Simulation summary

At the TM level, monoclinic ZrNbNiP [P2_1/m] (remark: doubtful: it includes the strain energy of another functional's geometry) shows a formation energy per atom of -0.9 eV atom⁻¹.
At the DFT-r2SCAN level, cubic YScZnAl [F-43m] shows a bulk modulus of 73 GPa.